A hydrogen interstitial defect (H_i) in pyrite-type platinum diphosphide was studied in r²SCAN with HSE06 band edges, where its transition level above valence band (+1/-1) equals 0.98 eV and its transition level below conduction band (+1/-1) equals 0.70 eV.

Within r²SCAN+rVV10, MgAuAs (Pnma, orthorhombic) is found to have a formation energy of -0.34 eV per atom.

Y3ScO6 (R-3, rhombohedral) was studied in r²SCAN, where its strongest infrared line equals 336 cm-1, its strongest infrared line's intensity equals 2004 km/mol, its total infrared intensity equals 9068 km/mol and its highest polar longitudinal frequency equals 652 cm-1.

langasite-type Ba3Zn3(TeO6)(PO4)2 (T/K = 300) was studied in r²SCAN, where its frequency below which heat is carried (50%) equals 40 cm-1 and its frequency below which heat is carried (90%) equals 183 cm-1.

Zn3Co2Fe12O24 (Imm2, orthorhombic) was studied in r²SCAN+U, where its magnetisation equals 0.83 T.

Within r²SCAN, Y3Rh2Pt (P4/mmm, tetragonal) is found to have an elastic constant (C11) of 157 GPa, an elastic constant (C12) of 104 GPa, an elastic constant (C13) of 94.2 GPa, an elastic constant (C33) of 166 GPa, an elastic constant (C44) of 37.9 GPa and an elastic constant (C66) of 37.6 GPa.

Within r²SCAN, Cr5Se6S2 (P-3m1) is found to have a bulk modulus of 57 GPa.

A lead-on-hafnium substitution (Pb_Hf) in monoclinic hafnium dioxide was studied in r²SCAN with HSE06 band edges (remark: further charges may be stable), where its emission width at 300 K (hole capture at charge -2) equals 0.59 eV.